GeS (C2/m)
functional: r2SCAN+rVV10
formation energy: -0.27 eV per atom
measured: GeS (orthorhombic, Pnma): formation enthalpy -69 kJ/mol

Cr2Ti2CN3 (Imm2)
functional: DFT (r2SCAN)
net magnetic moment: 0.63 μB per atom

TlCu2NbS4 (Ama2)
functional: r2SCAN+rVV10
density: 5.11 g/cm³
energy above competing phases: -2 meV/atom
cohesive energy: 4.44 eV/atom

NaBiO2 (Pm)
functional: hybrid DFT (HSE06)
calculated least direct gap: 0.64 eV

Li2Y3Mn2Te8 (R-3m)
functional: DFT (PBE)
largest atomic moment: 4.14 μB
magnetisation: 0.22 T
size of the spin polarisation at Fermi level: 100 %
lead of parallel spins over the best other order: 35 meV per magnetic atom

V3Cr2OsSi2 (Pmm2), without spin polarization
functional: DFT (r2SCAN)
density: 8.50 g/cm³
cohesive energy: 5.24 eV/atom
states at Fermi level: 0.60 per eV per atom

TlAlTe2 (P2_1/c)
functional: r2SCAN+rVV10
density: 6.07 g/cm³
energy above competing phases: 52 meV/atom
cohesive energy: 3.27 eV/atom

O3-type potassium chromite
functional: r2SCAN+U
density: 4.26 g/cm³
energy above competing phases: -66 meV/atom

CsNbI4Cl2 (C2/m)
functional: HSEsol
net magnetic moment: 0.00 μB per atom

CsLiPtS2 (Fmmm)
functional: r2SCAN+rVV10
formation energy: -1.01 eV per atom

YMg2 (I4/mmm)
functional: DFT (PBEsol)
net magnetic moment: 0.00 μB per atom

BMeCl2, 100 °C
functional: B3LYP-D3(BJ)
reaction energy on oxide: -0.65 eV

WRuGe2 (Fm-3m)
functional: PET-MAD-S 1.6 (machine-learned potential)
lowest optical phonon at the zone centre (negative if imaginary): 128.9 cm⁻¹

LuScS2 (I4_1/amd)
functional: DFT (r2SCAN)
volume: 18.5 Å³ per atom

ZnSiN2 (zinc silicon nitride) (P3m1), ε_biax = -2% in the (0001) plane
functional: PBE+D3(BJ)
hole mass (harmonic mean over directions): 0.733 m_e
energy relative to the unstrained cell: 10.41 meV/atom
mean in-plane stress, positive in tension: -8.180 GPa

LiCuCoF6 (Pc)
functional: DFT (r2SCAN)
largest atomic moment: 2.97 μB
magnetisation: 0.00 T
lead of parallel spins over the best other order: -21.9 meV per magnetic atom

ThFe2Si2 (I4/mmm)
functional: DFT (r2SCAN)
width of the hyperbolic range of photon energy: 0.00 eV
chroma C*: 3
lightness L*: 75
redness a*: 1
yellowness b*: 3
least plasma energy over polarisations: 2.03 eV

wurtzite aluminium nitride (P6_3mc), uniaxially strained by +1.5% along [11-20], zero transverse strain
functional: DFT (PBEsol)
mean distance to the nearest neighbour: 1.900 Å
shortest distance from N to its first shell of neighbours: 1.900 Å
longest distance from N to its first shell of neighbours: 1.911 Å

MoSi2-type Zr2Cu
functional: r2SCAN, from the optical spectrum
plasma energy of the free electrons: 3.95 eV

LuSbO4 (P2/c)
functional: DFT (r2SCAN)
bulk modulus: 138 GPa

Nb3Be2B2 (Immm)
functional: linear response in PBEsol
electron-phonon coupling λ: 0.29

NaPF6 (sodium hexafluorophosphate) (Fm-3m)
functional: DFT (r2SCAN)
density: 2.39 g/cm³
energy above competing phases: 8 meV/atom
cohesive energy: 4.17 eV/atom
measured: density 2.369 g/cm³ (298 K)

TiNb4AlSn2 (I4/mcm)
functional: DFT (PBEsol)
formation energy: -0.31 eV per atom

CdAs2O6 (cadmium metaarsenate) (P-31m)
functional: PET-OMat-S (machine-learned potential)
mean lattice thermal conductivity at 300 K: 8.797 W/(m K)
lattice thermal conductivity across the c axis at 300 K: 11.03 W/(m K)
lattice thermal conductivity along the c axis at 300 K: 4.323 W/(m K)
mean lattice thermal conductivity at 300 K with a single isotope of each element: 8.899 W/(m K)